Simulation summary

| Crystal | Space group | Theory | Remark | Result | measured |
|---|---|---|---|---|---|
| InMnO6Te | Pc | HSE06 | - | electronic part of the relative permittivity (ε_el) 4.52; optical refractive index 2.13; linear birefringence 0.180; sub-bandgap reflectance 0.130; electronic polarisability 13.5 Å³ per formula unit | - |
| YAgO2 | R-3m | r2SCAN | - | electronic part of the relative permittivity (ε_el) 4.60; vibrational part of the static dielectric constant 5.34; optical refractive index 2.14; linear birefringence 0.059; sub-bandgap reflectance 0.133; electronic polarisability 8.59 Å³ per formula unit | - |
| TlCuSe | P4/nmm | HSE06 | - | electronic part of the relative permittivity (ε_el) 12.3; optical refractive index 3.50; linear birefringence 0.383; sub-bandgap reflectance 0.309; electronic polarisability 12.6 Å³ per formula unit | - |
| MoO4Sc | Pbcn | r2SCAN+U and HSE06 | - | electronic part of the relative permittivity (ε_el) 6.04; vibrational part of the static dielectric constant 28.6; optical refractive index 2.46; linear birefringence 0.264; sub-bandgap reflectance 0.178; electronic polarisability 10.4 Å³ per formula unit | - |
| CdSe4Zn3 | P-4m2 | HSE06 | - | electronic part of the relative permittivity (ε_el) 6.08; optical refractive index 2.47; linear birefringence 0.013; sub-bandgap reflectance 0.179; electronic polarisability 28.6 Å³ per formula unit | - |
| CdMgS2 | P-4m2 | HSE06 | - | electronic part of the relative permittivity (ε_el) 4.39; optical refractive index 2.10; linear birefringence 0.007; sub-bandgap reflectance 0.125; electronic polarisability 12.1 Å³ per formula unit | - |
| magnesium sulphate | Pnma | r2SCAN | - | electronic part of the relative permittivity (ε_el) 2.47; vibrational part of the static dielectric constant 5.54; optical refractive index 1.57; linear birefringence 0.005; sub-bandgap reflectance 0.050; electronic polarisability 5.36 Å³ per formula unit | MgSO4 (orthorhombic, Cmcm): refractive index 1.56 (at 589 nm, single value) |
| Ba2F8Ir | C2/m | r2SCAN and HSE06 | has imaginary modes | electronic part of the relative permittivity (ε_el) 2.27; optical refractive index 1.51; linear birefringence 0.060; sub-bandgap reflectance 0.041; electronic polarisability 14.2 Å³ per formula unit; maximum polar-mode LO frequency ω_LO 649 cm⁻¹ | - |
| PRuS | P21/c | r2SCAN | - | electronic part of the relative permittivity (ε_el) 17.0; vibrational part of the static dielectric constant 6.28; optical refractive index 4.13; linear birefringence 0.118; sub-bandgap reflectance 0.372; electronic polarisability 9.07 Å³ per formula unit | - |
| niobium(V) oxychloride | P42/mnm | r2SCAN and r2SCAN+rVV10 | has imaginary modes | electronic part of the relative permittivity (ε_el) 4.24; optical refractive index 2.06; linear birefringence 0.296; sub-bandgap reflectance 0.120; electronic polarisability 14.0 Å³ per formula unit; maximum polar-mode LO frequency ω_LO 809 cm⁻¹ | - |
| lithium borocarbide | P63/mmc | r2SCAN | - | electronic part of the relative permittivity (ε_el) 10.12; lowest Γ-point optical vibrational wavenumber 178 cm⁻¹; highest phonon frequency at Γ with the non-analytical term correction 1277 cm⁻¹; lowest polar phonon frequency 359 cm⁻¹; static birefringence Δn(0) 0.14 | - |
| TiNb(PO4)3 | R3c | HSE06 | - | electronic part of the relative permittivity (ε_el) 3.24; optical refractive index 1.80; linear birefringence 0.042; sub-bandgap reflectance 0.082; electronic polarisability 24.1 Å³ per formula unit | - |
| RbMnHP3O10 | C2/c | r2SCAN+U and HSE06 | has imaginary modes | electronic part of the relative permittivity (ε_el) 2.57; optical refractive index 1.60; linear birefringence 0.083; sub-bandgap reflectance 0.054; electronic polarisability 18.1 Å³ per formula unit; maximum polar-mode LO frequency ω_LO 1426 cm⁻¹ | - |
| FeCH3PO3·H2O | P21 | r2SCAN+rVV10 and HSE06 | - | electronic part of the relative permittivity (ε_el) 2.51; vibrational part of the static dielectric constant 2.49; optical refractive index 1.58; linear birefringence 0.042; sub-bandgap reflectance 0.051; electronic polarisability 9.25 Å³ per formula unit | - |
| Bi4I2Ru | I4/m | HSE06 | - | electronic part of the relative permittivity (ε_el) 10.8; optical refractive index 3.28; linear birefringence 0.032; sub-bandgap reflectance 0.284; electronic polarisability 43.8 Å³ per formula unit | - |
| Bi6O12W | R-3 | HSE06 | - | electronic part of the relative permittivity (ε_el) 5.62; optical refractive index 2.37; linear birefringence 0.015; sub-bandgap reflectance 0.165; electronic polarisability 42.7 Å³ per formula unit | - |
| Ba3FGaO4 | I4/mcm | HSE06 | - | electronic part of the relative permittivity (ε_el) 3.47; optical refractive index 1.86; linear birefringence 0.008; sub-bandgap reflectance 0.091; electronic polarisability 16.5 Å³ per formula unit | - |
| BaF7V | P21/m | HSE06 | - | electronic part of the relative permittivity (ε_el) 2.65; optical refractive index 1.63; linear birefringence 0.056; sub-bandgap reflectance 0.057; electronic polarisability 10.4 Å³ per formula unit | - |
| Cd2OS | I-42d | HSE06 | - | electronic part of the relative permittivity (ε_el) 5.23; optical refractive index 2.29; linear birefringence 0.017; sub-bandgap reflectance 0.153; electronic polarisability 11.3 Å³ per formula unit | - |
| InAlSb2 | R3m | HSE06 | - | electronic part of the relative permittivity (ε_el) 11.4; optical refractive index 3.38; linear birefringence 0.016; sub-bandgap reflectance 0.296; electronic polarisability 23.6 Å³ per formula unit | - |
| O6PdSr2Te | C2/m | HSE06 | - | electronic part of the relative permittivity (ε_el) 4.10; optical refractive index 2.02; linear birefringence 0.180; sub-bandgap reflectance 0.115; electronic polarisability 16.8 Å³ per formula unit | - |
| As2LaO8Sc | P-3m1 | HSE06 | - | electronic part of the relative permittivity (ε_el) 3.15; optical refractive index 1.78; linear birefringence 0.020; sub-bandgap reflectance 0.078; electronic polarisability 17.5 Å³ per formula unit | - |
| Cr3O24P6W | P1 | r2SCAN+U and HSE06 | - | electronic part of the relative permittivity (ε_el) 4.01; vibrational part of the static dielectric constant 11.0; optical refractive index 2.00; linear birefringence 0.093; sub-bandgap reflectance 0.111; electronic polarisability 51.3 Å³ per formula unit | - |
| Cu2S4TaTl | Ama2 | r2SCAN | has imaginary modes | electronic part of the relative permittivity (ε_el) 6.01; optical refractive index 2.45; linear birefringence 0.143; sub-bandgap reflectance 0.177; electronic polarisability 28.1 Å³ per formula unit; maximum polar-mode LO frequency ω_LO 435 cm⁻¹ | - |
| Br5KPb2 | I4/mcm | HSE06 | - | electronic part of the relative permittivity (ε_el) 4.52; optical refractive index 2.13; linear birefringence 0.238; sub-bandgap reflectance 0.130; electronic polarisability 31.8 Å³ per formula unit | Br5KPb2 (monoclinic, P21/c): refractive index 2.247 (at 630 nm, greatest principal value) |
| AuCuF5 | P-1 | r2SCAN and HSE06 | - | electronic part of the relative permittivity (ε_el) 2.79; vibrational part of the static dielectric constant 1.90; optical refractive index 1.67; linear birefringence 0.255; sub-bandgap reflectance 0.063; electronic polarisability 8.55 Å³ per formula unit | - |
| bismuth metaphosphate | C2221 | HSE06 | - | electronic part of the relative permittivity (ε_el) 2.91; optical refractive index 1.71; linear birefringence 0.034; sub-bandgap reflectance 0.068; electronic polarisability 16.2 Å³ per formula unit | - |
| Ag2GeNiS4 | P1 | HSE06 | - | electronic part of the relative permittivity (ε_el) 6.68; optical refractive index 2.58; linear birefringence 0.151; sub-bandgap reflectance 0.195; electronic polarisability 26.0 Å³ per formula unit | - |
| AuLaO2 | Immm | r2SCAN | - | electronic part of the relative permittivity (ε_el) 5.31; vibrational part of the static dielectric constant 6.75; optical refractive index 2.31; linear birefringence 0.335; sub-bandgap reflectance 0.156; electronic polarisability 10.5 Å³ per formula unit | - |
| sodium yttrium oxide | C2/c | HSE06 | - | electronic part of the relative permittivity (ε_el) 3.28; optical refractive index 1.81; linear birefringence 0.083; sub-bandgap reflectance 0.083; electronic polarisability 5.60 Å³ per formula unit | - |
| dysprosium chromate | I4122 | r2SCAN+U and HSE06 | - | electronic part of the relative permittivity (ε_el) 4.08; vibrational part of the static dielectric constant 9.10; optical refractive index 2.02; linear birefringence 0.218; sub-bandgap reflectance 0.114; electronic polarisability 9.52 Å³ per formula unit | - |
| Ba2FO4RbSi | I4/mcm | r2SCAN | - | electronic part of the relative permittivity (ε_el) 3.02; lowest Γ-point optical vibrational wavenumber 35 cm⁻¹; highest phonon frequency at Γ with the non-analytical term correction 955 cm⁻¹ | - |